Calculated properties

We ran r²SCAN+rVV10 on Sr₂Pd₃Bi₅ in Cmc2₁ and found that its mean Bader atomic volume of strontium is 19.3 Å^3, its mean Bader atomic volume of palladium is 23.2 Å^3 and its mean Bader atomic volume of bismuth is 30.1 Å^3.
We ran r²SCAN+rVV10 on C₁₈H₂BrClF₁₀ in P1̄ and found that its mean Bader atomic volume of carbon is 8.7 Å^3, its mean Bader atomic volume of hydrogen is 6.5 Å^3, its mean Bader atomic volume of bromine is 35.2 Å^3, its mean Bader atomic volume of chlorine is 27.2 Å^3 and its mean Bader atomic volume of fluorine is 15.6 Å^3.
We ran r²SCAN on HfZrPd in P4/nmm and found that its mean Bader atomic volume of hafnium is 17.2 Å^3, its mean Bader atomic volume of zirconium is 17.6 Å^3 and its mean Bader atomic volume of palladium is 22.9 Å^3.
When La2CoCuGa in P21/m is calculated with r²SCAN, the mean Bader atomic volume of lanthanum is 26.0 Å^3, the mean Bader atomic volume of cobalt is 19.5 Å^3, the mean Bader atomic volume of copper is 23.1 Å^3 and the mean Bader atomic volume of gallium is 20.2 Å^3.
We ran r²SCAN+rVV10 on CsFeS₂ in Immm and found that its mean Bader atomic volume of cesium is 37.1 Å^3, its mean Bader atomic volume of iron is 11.4 Å^3 and its mean Bader atomic volume of sulfur is 32.4 Å^3.
We ran r²SCAN on CsNi(SCN)3 in P21/c and found that its mean Bader atomic volume of cesium is 39.1 Å^3, its mean Bader atomic volume of nickel is 9.8 Å^3, its mean Bader atomic volume of carbon is 11.2 Å^3, its mean Bader atomic volume of nitrogen is 18.0 Å^3 and its mean Bader atomic volume of sulfur is 29.0 Å^3.
We ran r²SCAN+rVV10 on C₁₃H₁₃NO₂ in Cc and found that its mean Bader atomic volume of carbon is 8.9 Å^3, its mean Bader atomic volume of hydrogen is 6.3 Å^3, its mean Bader atomic volume of oxygen is 16.5 Å^3 and its mean Bader atomic volume of nitrogen is 11.0 Å^3.
We ran r²SCAN on Ti₃Nb₁₃ in Amm2 and found that its mean Bader atomic volume of titanium is 12.8 Å^3 and its mean Bader atomic volume of niobium is 19.0 Å^3.
We ran r²SCAN on GdCo2Si2 in I4/mmm and found that its mean Bader atomic volume of gadolinium is 15.9 Å^3, its mean Bader atomic volume of cobalt is 13.6 Å^3 and its mean Bader atomic volume of silicon is 15.0 Å^3.
We ran r²SCAN+rVV10 on Rb3BrCl2 in Immm and found that its mean Bader atomic volume of rubidium is 29.2 Å^3, its mean Bader atomic volume of bromine is 47.2 Å^3 and its mean Bader atomic volume of chlorine is 40.7 Å^3.
When Li2AcUF8 in I-4 is calculated with r²SCAN+U, the mean Bader atomic volume of lithium is 3.1 Å^3, the mean Bader atomic volume of actinium is 20.6 Å^3, the mean Bader atomic volume of uranium is 18.7 Å^3 and the mean Bader atomic volume of fluorine is 15.6 Å^3.
We ran r²SCAN on MgGaAlS4 in Imma and found that its mean Bader atomic volume of magnesium is 5.3 Å^3, its mean Bader atomic volume of gallium is 13.0 Å^3, its mean Bader atomic volume of aluminum is 4.8 Å^3 and its mean Bader atomic volume of sulfur is 27.0 Å^3.
We ran r²SCAN on Zr6FeIn2 in P-62m and found that its mean Bader atomic volume of zirconium is 19.0 Å^3, its mean Bader atomic volume of iron is 22.2 Å^3 and its mean Bader atomic volume of indium is 29.6 Å^3.
We ran r²SCAN on Ba6Au2P in Pnnm and found that its mean Bader atomic volume of barium is 46.7 Å^3, its mean Bader atomic volume of gold is 57.8 Å^3 and its mean Bader atomic volume of phosphorus is 45.2 Å^3.
We ran r²SCAN on NiMnTe in F4̄3m and found that its mean Bader atomic volume of nickel is 13.9 Å^3, its mean Bader atomic volume of manganese is 12.9 Å^3 and its mean Bader atomic volume of tellurium is 27.0 Å^3.
We ran r²SCAN on BaSrZn₅ in Pnma and found that its mean Bader atomic volume of barium is 28.6 Å^3, its mean Bader atomic volume of strontium is 21.8 Å^3 and its mean Bader atomic volume of zinc is 22.3 Å^3.
When CuPtCl₄ in C2/c is calculated with r²SCAN+U+rVV10, the mean Bader atomic volume of copper is 10.7 Å^3, the mean Bader atomic volume of platinum is 20.5 Å^3 and the mean Bader atomic volume of chlorine is 26.3 Å^3.
We ran r²SCAN+rVV10 on C₁₀H₂₀CuN₂O₆ in P2₁/c and found that its mean Bader atomic volume of nitrogen is 12.4 Å^3, its mean Bader atomic volume of hydrogen is 5.9 Å^3, its mean Bader atomic volume of copper is 9.9 Å^3, its mean Bader atomic volume of carbon is 7.2 Å^3 and its mean Bader atomic volume of oxygen is 16.0 Å^3.
When Zr5Pd in Cmmm is calculated with r²SCAN, the mean Bader atomic volume of zirconium is 20.5 Å^3 and the mean Bader atomic volume of palladium is 26.0 Å^3.
When C₁₀H₈Cl₂N₂O₃S₂Sb₂ in P1̄ is calculated with r²SCAN+rVV10, the mean Bader atomic volume of nitrogen is 10.0 Å^3, the mean Bader atomic volume of hydrogen is 6.1 Å^3, the mean Bader atomic volume of antimony is 23.5 Å^3, the mean Bader atomic volume of carbon is 10.9 Å^3, the mean Bader atomic volume of oxygen is 14.8 Å^3 and the mean Bader atomic volume of sulfur is 27.9 Å^3.
We ran r²SCAN+U on TbFe₃(BO₃)₄ in P3₁21 and found that its mean Bader atomic volume of terbium is 13.9 Å^3, its mean Bader atomic volume of iron is 7.6 Å^3, its mean Bader atomic volume of boron is 1.5 Å^3 and its mean Bader atomic volume of oxygen is 13.0 Å^3.
We ran r²SCAN+rVV10 on La2C in R-3m and found that its mean Bader atomic volume of lanthanum is 32.6 Å^3 and its mean Bader atomic volume of carbon is 17.7 Å^3.
When Pd₈CuSb₂ in Immm is calculated with r²SCAN, the mean Bader atomic volume of palladium is 16.5 Å^3, the mean Bader atomic volume of copper is 11.8 Å^3 and the mean Bader atomic volume of antimony is 16.5 Å^3.
We ran r²SCAN+rVV10 on Cs₃TlAs₂ in Ibam and found that its mean Bader atomic volume of cesium is 41.2 Å^3, its mean Bader atomic volume of thallium is 26.5 Å^3 and its mean Bader atomic volume of arsenic is 43.8 Å^3.
When MnPt9Ga2 in P4/mmm is calculated with r²SCAN, the mean Bader atomic volume of manganese is 9.6 Å^3, the mean Bader atomic volume of platinum is 16.6 Å^3 and the mean Bader atomic volume of gallium is 10.2 Å^3.
When NaFeBr₄ in Pnma is calculated with r²SCAN+U+rVV10, the mean Bader atomic volume of sodium is 10.2 Å^3, the mean Bader atomic volume of iron is 12.2 Å^3 and the mean Bader atomic volume of bromine is 40.3 Å^3.
We ran r²SCAN+rVV10 on CsNiThSe₃ in P1̄ and found that its mean Bader atomic volume of cesium is 37.5 Å^3, its mean Bader atomic volume of nickel is 14.6 Å^3, its mean Bader atomic volume of thorium is 21.8 Å^3 and its mean Bader atomic volume of selenium is 35.6 Å^3.
When Ag3Mg4Mo6O24 in P-1 is calculated with r²SCAN, the mean Bader atomic volume of silver is 18.7 Å^3, the mean Bader atomic volume of magnesium is 4.7 Å^3, the mean Bader atomic volume of molybdenum is 10.9 Å^3 and the mean Bader atomic volume of oxygen is 16.0 Å^3.
When Y₂MnCuC in P4/mmm is calculated with r²SCAN, the mean Bader atomic volume of yttrium is 16.1 Å^3, the mean Bader atomic volume of manganese is 17.8 Å^3, the mean Bader atomic volume of copper is 28.2 Å^3 and the mean Bader atomic volume of carbon is 15.2 Å^3.
When Sr₃ZnSn₂ in Pnma is calculated with r²SCAN, the mean Bader atomic volume of strontium is 23.5 Å^3, the mean Bader atomic volume of zinc is 26.3 Å^3 and the mean Bader atomic volume of tin is 53.4 Å^3.
When BaSm₂Te₄ in Pnma is calculated with r²SCAN+rVV10, the mean Bader atomic volume of barium is 28.8 Å^3, the mean Bader atomic volume of samarium is 20.1 Å^3 and the mean Bader atomic volume of tellurium is 46.7 Å^3.
We ran r²SCAN on Hf₂CoCuGe₂ in P3m1 and found that its mean Bader atomic volume of hafnium is 13.8 Å^3, its mean Bader atomic volume of cobalt is 14.6 Å^3, its mean Bader atomic volume of copper is 14.3 Å^3 and its mean Bader atomic volume of germanium is 18.7 Å^3.